Crystal	Space group	Method	Remark	Result
Ag9Zn	Pmmm, No. 47	DFT (PBEsol)	-	unit cell volume (Z = 1) 163.8 Å³
ZnTiPt6	P4/mmm, No. 123	r²SCAN-L	-	unit cell volume 121.8 Å³; number of atoms in the cell 8; volume per atom 15.23 Å³
VZrS2Se2	P-3m1	rev-vdW-DF2	-	unit cell volume 127.0 Å³; number of formula units Z 1
Na6GeBr8	Fm-3m, No. 225	r²SCAN+rVV10	-	unit cell volume 1624 Å³; number of atoms in the cell 60
LuBiO4	P2/c, No. 13	MACE-MPA-0 (machine-learned potential)	-	unit cell volume (Z = 2) 157.8 Å³
B-type holmium oxide	-	DFT (PBE)	-	unit cell volume 412.5 Å³; number of formula units Z 6; volume per atom 13.75 Å³
TiTaSi	I4/mmm, No. 139	DFT (PBEsol)	-	unit cell volume (Z = 4) 194.1 Å³
ordered Al0.25Ga0.75N	Cm, No. 8	DFT (PBEsol)	-	unit cell volume (32 atoms) 356.3 Å³; volume per atom 11.14 Å³
CaYLiS3	C2/m, No. 12	r2SCAN meta-GGA	-	unit cell volume 509.3 Å³; number of formula units Z 4
MgTl2ZnF6	Fm-3m, No. 225	r2SCAN meta-GGA	-	unit cell volume 551.3 Å³; number of atoms in the cell 40; volume per atom 13.78 Å³
CsGeSe2	C2/m, No. 12	r²SCAN+rVV10	-	unit cell volume 562.9 Å³; number of formula units Z 4
Mg2Ga2PN	Imma, No. 74	DFT-LDA	-	unit cell volume (24 atoms) 383.7 Å³
copper indium telluride	I-42d, No. 122	DFT (PBEsol)	-	unit cell volume 473.8 Å³; number of atoms in the cell 16
CaNd2Os3Si9	Cmmm, No. 65	r2SCAN meta-GGA	-	unit cell volume (60 atoms) 1132 Å³
Ca3GeS	Imma, No. 74	DFT (PBEsol)	-	unit cell volume (Z = 4) 550.8 Å³
zincblende strontium oxide	F-43m, No. 216	r2SCAN meta-GGA	-	unit cell volume (8 atoms) 174.1 Å³
BaCaHf2O6	P4/mmm, No. 123	DFT (PBEsol)	-	unit cell volume (10 atoms) 139.4 Å³
chalcopyrite copper aluminum disulfide	I-42d, No. 122	r2SCAN meta-GGA	-	unit cell volume 293.2 Å³; number of formula units Z 4
NbIr3	Pm-3m	r2SCAN meta-GGA	-	unit cell volume (4 atoms) 59.29 Å³; volume per atom 14.82 Å³
Ga2AlP2Sb	I-4m2, No. 119	r2SCAN meta-GGA	-	unit cell volume 275.1 Å³; number of formula units Z 2
Fe3Co5	I4/mmm	MEAM (force field)	doubtful: it relaxed to a cell whose proportions differ from the given one's by over 8%	unit cell volume (Z = 2) 183.4 Å³; volume per atom 11.46 Å³
PrPt3In2	Pnma, No. 62	r2SCAN meta-GGA	-	unit cell volume 479.8 Å³; number of atoms in the cell 24
InAlO3	R32, No. 155	MACE-MPA-0 (machine-learned potential)	-	unit cell volume (hexagonal axes) 325.4 Å³; number of atoms in the cell 30
CuAg3Si2Se6	P1, No. 1	PET-MAD-S 1.6 (machine-learned potential)	-	unit cell volume 282.2 Å³; number of formula units Z 1